DFT (r2SCAN) run on SrGeOSe2 (P212121) finished: n (E ∥ a) = 2.044, refractive index for polarisation parallel to the b-axis = 2.224, n (E ∥ c) = 2.168
DFT (r2SCAN) run on orthorhombic SnOF2 (#29) finished: n (E ∥ a) = 1.764, refractive index for polarisation parallel to the b-axis = 1.630, n (E ∥ c) = 1.759
r2SCAN and r2SCAN+rVV10 run on rhombohedral Mg2TeSe (#160) finished: ordinary refractive index = 2.163, n (E ∥ c) = 2.158
DFT (r2SCAN) run on Y2CrO6 (I-42m) finished: ordinary refractive index = 2.022, n (E ∥ c) = 1.997
DFT (r2SCAN) run on SrSnTeO6 (P312) finished: ordinary refractive index = 1.851, n (E ∥ c) = 1.687
r2SCAN and r2SCAN+rVV10 run on tetragonal Ca4P2Te (#122) finished: ordinary refractive index = 2.755, n (E ∥ c) = 2.771
r2SCAN and r2SCAN+rVV10 run on hexagonal tungsten diselenide (#187) finished: ordinary refractive index = 3.738, n (E ∥ c) = 2.346 [experiment: WSe2 (2H, P63/mmc): refractive index = 4.35 (single crystal, in the basal plane, 298 K, long-wavelength limit, interference fringes); WSe2 (P63/mmc): refractive index = 4.5]
DFT (r2SCAN) run on orthorhombic Bi(TeO3)F (#29) finished: n (E ∥ a) = 2.180, refractive index for polarisation parallel to the b-axis = 2.166, n (E ∥ c) = 2.090